Simulation summary

Task: estimate the r²SCAN result for SrCa6Mg5 in Cmmm.
Answer: energy above hull 56 meV/atom, cohesive energy 1.93 eV/atom, states at Fermi level 0.81 per eV per atom, unenhanced Sommerfeld coefficient 22.8 mJ/(mol K²) and density 1.84 g/cm³

Task: estimate the r²SCAN result for Ti8Ge2Sb in C2/m, no. 12.
Answer: energy above hull 76 meV/atom, cohesive energy 4.79 eV/atom, states at Fermi level 0.77 per eV per atom, unenhanced Sommerfeld coefficient 19.9 mJ/(mol K²), density 5.82 g/cm³ and formation energy with spin-orbit coupling -0.451 eV/atom

Q: What does r²SCAN give for ScZn2Ga in P4/mmm, no. 123?
A: The energy above hull is 73 meV/atom, the cohesive energy is 2.85 eV/atom, the states at Fermi level is 0.52 per eV per atom, the unenhanced Sommerfeld coefficient is 4.92 mJ/(mol K²) and the density is 6.20 g/cm³.

Q: What does r²SCAN give for Y2FeNi9 in Cmmm, no. 65?
A: The energy above hull is 4 meV/atom, the cohesive energy is 4.85 eV/atom, the states at Fermi level is 0.68 per eV per atom, the unenhanced Sommerfeld coefficient is 19.3 mJ/(mol K²) and the density is 7.85 g/cm³.

Q: What does r²SCAN give for Ni4Ir3Zn in C2/m?
A: The energy above hull is 49 meV/atom, the cohesive energy is 5.21 eV/atom, the states at Fermi level is 0.88 per eV per atom, the unenhanced Sommerfeld coefficient is 16.64 mJ/(mol K²), the density is 14.63 g/cm³ and the formation energy with spin-orbit coupling is -0.039 eV/atom.

Q: What does r²SCAN give for MgCoRhSn in F-43m?
A: The energy above hull is 60 meV/atom, the cohesive energy is 4.11 eV/atom, the states at Fermi level is 0.25 per eV per atom, the unenhanced Sommerfeld coefficient is 2.36 mJ/(mol K²), the density is 8.37 g/cm³ and the formation energy with spin-orbit coupling is -0.324 eV/atom.

Task: estimate the r²SCAN result for Sc2Mg2Cu2AgZn in P-4m2.
Answer: energy above hull 25 meV/atom, cohesive energy 3.19 eV/atom, states at Fermi level 0.59 per eV per atom, unenhanced Sommerfeld coefficient 11.20 mJ/(mol K²) and density 5.33 g/cm³

Task: estimate the r²SCAN result for ZrAu8 in I4/mmm, no. 139.
Answer: energy above hull 75 meV/atom, cohesive energy 3.86 eV/atom, states at Fermi level 0.47 per eV per atom, unenhanced Sommerfeld coefficient 9.99 mJ/(mol K²), density 17.07 g/cm³ and formation energy with spin-orbit coupling -0.193 eV/atom

Q: What does r²SCAN give for TcOs in P-6m2?
A: The energy above hull is 9 meV/atom, the cohesive energy is 7.28 eV/atom, the states at Fermi level is 0.70 per eV per atom, the unenhanced Sommerfeld coefficient is 3.28 mJ/(mol K²), the density is 16.99 g/cm³ and the formation energy with spin-orbit coupling is -0.090 eV/atom.

Q: What does r²SCAN give for NbFe4Ga in F-43m?
A: The energy above hull is 98 meV/atom, the cohesive energy is 4.71 eV/atom, the states at Fermi level is 0.44 per eV per atom, the unenhanced Sommerfeld coefficient is 6.24 mJ/(mol K²) and the density is 8.17 g/cm³.

Q: What does r²SCAN give for Sr6RhPd2 in P2_1/c, no. 14?
A: The energy above hull is 44 meV/atom, the cohesive energy is 3.05 eV/atom, the states at Fermi level is 0.57 per eV per atom, the unenhanced Sommerfeld coefficient is 12.15 mJ/(mol K²) and the density is 4.40 g/cm³.

Task: estimate the r²SCAN result for Yb4Mg4Fe3H22 in P-43m, no. 215.
Answer: energy above hull 0.0 meV/atom, cohesive energy 2.91 eV/atom, states at Fermi level 0.16 per eV per atom, unenhanced Sommerfeld coefficient 12.5 mJ/(mol K²), density 5.73 g/cm³ and formation energy with spin-orbit coupling -0.475 eV/atom

Q: What does r²SCAN give for Pd4SnGe3 in Pm, no. 6?
A: The energy above hull is 16 meV/atom, the cohesive energy is 4.34 eV/atom, the states at Fermi level is 0.27 per eV per atom, the unenhanced Sommerfeld coefficient is 5.12 mJ/(mol K²), the density is 9.30 g/cm³ and the formation energy with spin-orbit coupling is -0.420 eV/atom.

Task: estimate the r²SCAN result for ZrTaRu2 in P4/mmm, no. 123.
Answer: energy above hull 45 meV/atom, cohesive energy 7.09 eV/atom, states at Fermi level 0.64 per eV per atom, unenhanced Sommerfeld coefficient 6.04 mJ/(mol K²), density 11.91 g/cm³ and formation energy with spin-orbit coupling -0.534 eV/atom

Task: estimate the r²SCAN result for Na2RaSn in Pmmn, no. 59.
Answer: energy above hull 0.0 meV/atom, cohesive energy 2.10 eV/atom, states at Fermi level 0.03 per eV per atom, unenhanced Sommerfeld coefficient 0.24 mJ/(mol K²), density 4.30 g/cm³ and formation energy with spin-orbit coupling -0.387 eV/atom

Task: estimate the r²SCAN result for La15Mg4In in P4/mmm, no. 123.
Answer: energy above hull 34 meV/atom, cohesive energy 3.51 eV/atom, states at Fermi level 1.24 per eV per atom, unenhanced Sommerfeld coefficient 58.4 mJ/(mol K²) and density 5.68 g/cm³

Task: estimate the r²SCAN result for Mg2Ir3Si in R-3m, no. 166.
Answer: energy above hull 85 meV/atom, cohesive energy 5.44 eV/atom, states at Fermi level 0.74 per eV per atom, unenhanced Sommerfeld coefficient 10.44 mJ/(mol K²), density 11.68 g/cm³ and formation energy with spin-orbit coupling -0.519 eV/atom

Q: What does r²SCAN give for Sc4Pd3Pt2 in C2/m?
A: The energy above hull is 72 meV/atom, the cohesive energy is 5.45 eV/atom, the states at Fermi level is 0.51 per eV per atom, the unenhanced Sommerfeld coefficient is 10.89 mJ/(mol K²), the density is 9.47 g/cm³ and the formation energy with spin-orbit coupling is -1.016 eV/atom.

Task: estimate the r²SCAN result for NbAuZn in P4/nmm, no. 129.
Answer: energy above hull 73 meV/atom, cohesive energy 3.92 eV/atom, states at Fermi level 0.36 per eV per atom, unenhanced Sommerfeld coefficient 2.52 mJ/(mol K²), density 11.96 g/cm³ and formation energy with spin-orbit coupling -0.158 eV/atom

Task: estimate the r²SCAN result for Zn16Al13 in I-43m, no. 217.
Answer: energy above hull 103 meV/atom, cohesive energy 2.32 eV/atom, states at Fermi level 0.26 per eV per atom, unenhanced Sommerfeld coefficient 17.4 mJ/(mol K²) and density 5.06 g/cm³

Task: estimate the r²SCAN result for VFe6Al5 in P2/m, no. 10.
Answer: energy above hull 70 meV/atom, cohesive energy 4.40 eV/atom, states at Fermi level 0.45 per eV per atom, unenhanced Sommerfeld coefficient 12.7 mJ/(mol K²) and density 5.93 g/cm³

Q: What does r²SCAN give for Ti6TaBi in Amm2, no. 38?
A: The energy above hull is 58 meV/atom, the cohesive energy is 4.83 eV/atom, the states at Fermi level is 0.88 per eV per atom, the unenhanced Sommerfeld coefficient is 16.48 mJ/(mol K²), the density is 7.68 g/cm³ and the formation energy with spin-orbit coupling is -0.020 eV/atom.

Task: estimate the r²SCAN result for Sr2NiPdIn4 in Amm2, no. 38.
Answer: energy above hull 26 meV/atom, cohesive energy 3.30 eV/atom, states at Fermi level 0.40 per eV per atom, unenhanced Sommerfeld coefficient 7.60 mJ/(mol K²) and density 6.88 g/cm³

Q: What does r²SCAN give for La2Pd4Al5 in Fmmm, no. 69?
A: The energy above hull is 32 meV/atom, the cohesive energy is 4.69 eV/atom, the states at Fermi level is 0.37 per eV per atom, the unenhanced Sommerfeld coefficient is 9.7 mJ/(mol K²) and the density is 6.50 g/cm³.

Task: estimate the r²SCAN result for Sr2MgIr4Sn3 in P-4m2.
Answer: energy above hull 25 meV/atom, cohesive energy 4.87 eV/atom, states at Fermi level 0.38 per eV per atom, unenhanced Sommerfeld coefficient 8.9 mJ/(mol K²), density 10.1 g/cm³ and formation energy with spin-orbit coupling -0.490 eV/atom

Q: What does r²SCAN give for Ag6InGa2 in P-1, no. 2?
A: The energy above hull is 43 meV/atom, the cohesive energy is 2.80 eV/atom, the states at Fermi level is 0.22 per eV per atom, the unenhanced Sommerfeld coefficient is 4.77 mJ/(mol K²) and the density is 9.29 g/cm³.

Q: What does r²SCAN give for ScAgSb2 in P4/nmm, no. 129?
A: The energy above hull is 62 meV/atom, the cohesive energy is 3.49 eV/atom, the states at Fermi level is 0.30 per eV per atom, the unenhanced Sommerfeld coefficient is 2.80 mJ/(mol K²), the density is 7.21 g/cm³ and the formation energy with spin-orbit coupling is -0.498 eV/atom.

Q: What does r²SCAN give for Sc2IrPd3Sn4 in P-4m2, no. 115?
A: The energy above hull is 240 meV/atom, the cohesive energy is 4.54 eV/atom, the states at Fermi level is 0.62 per eV per atom, the unenhanced Sommerfeld coefficient is 14.7 mJ/(mol K²), the density is 8.62 g/cm³ and the formation energy with spin-orbit coupling is -0.486 eV/atom.

Q: What does r²SCAN give for BaRhSi3 in I4mm, no. 107?
A: The energy above hull is 73 meV/atom, the cohesive energy is 4.84 eV/atom, the states at Fermi level is 0.35 per eV per atom, the unenhanced Sommerfeld coefficient is 4.05 mJ/(mol K²) and the density is 5.56 g/cm³.

Task: estimate the r²SCAN result for VCu5Au6 in Immm.
Answer: energy above hull 38 meV/atom, cohesive energy 3.77 eV/atom, states at Fermi level 0.34 per eV per atom, unenhanced Sommerfeld coefficient 9.7 mJ/(mol K²), density 14.42 g/cm³ and formation energy with spin-orbit coupling -0.057 eV/atom

Q: What does r²SCAN give for HfTiSi2 in Pmc21?
A: The energy above hull is 29 meV/atom, the cohesive energy is 5.90 eV/atom, the states at Fermi level is 0.22 per eV per atom, the unenhanced Sommerfeld coefficient is 2.12 mJ/(mol K²), the density is 7.37 g/cm³ and the formation energy with spin-orbit coupling is -0.802 eV/atom.

Task: estimate the r²SCAN result for Ba2Pt7In12 in P-6, no. 174.
Answer: energy above hull 25 meV/atom, cohesive energy 4.13 eV/atom, states at Fermi level 0.35 per eV per atom, unenhanced Sommerfeld coefficient 17.2 mJ/(mol K²), density 10.76 g/cm³ and formation energy with spin-orbit coupling -0.650 eV/atom